Simulation summary

## Al₂S₃ (#36)
r²SCAN+rVV10 results
unit cell volume: 433.8 Å³
number of formula units Z: 4

## SrCaTiFeO₆ (#216)
PET-OMat-S (machine-learned potential) results
volume of the conventional unit cell (Z = 4): 475.5 Å³

## Rb₃VSe₄ (#217)
DFT (r2SCAN) results
unit cell volume (Z = 2): 561.1 Å³
volume per atom: 35.07 Å³

## Li₂YScMg₂Si₃ (#6)
DFT (PBE) results
unit-cell volume: 176.5 Å³
number of atoms in the cell: 9

## YSc₂In₃ (#123)
r²SCAN+SOC results
unit cell volume: 141.9 Å³
number of atoms in the cell: 6

## Ca₂FeRhO₆ (#14)
r²SCAN+U results
unit cell volume (Z = 2): 224.8 Å³

## Zr₂Se₃S (#8)
DFT-LDA results
unit cell volume: 274.1 Å³
number of formula units Z: 2

## Ru₅Ni₂Pt (#8)
DFT (PBEsol) results
unit cell volume: 206.2 Å³
number of formula units Z: 2